With r2SCAN+rVV10, we obtain for La2Sb in P4/nmm a total ms (with SOC) of 0.77 μB per formula unit.